Calculated properties

Mg3WO6 (R-3) by DFT-HSE06 => highest Γ-point phonon frequency without LO–TO splitting (HSE06) 878 1/cm, maximum IR mode intensity calculated with HSE06 2191 km/mol per formula unit, total IR intensity per unit volume (HSE06) 88.98 km/mol per Å³, relative contribution of the most intense peak to the total infrared intensity at the HSE06 level 23 %
Mn₃O₂F₄ (No. 136) by DFT-HSE06 => highest Γ-point phonon frequency without LO–TO splitting (HSE06) 715 1/cm, maximum IR mode intensity calculated with HSE06 780 km/mol per formula unit, total IR intensity per unit volume (HSE06) 33.26 km/mol per Å³, relative contribution of the most intense peak to the total infrared intensity at the HSE06 level 22 %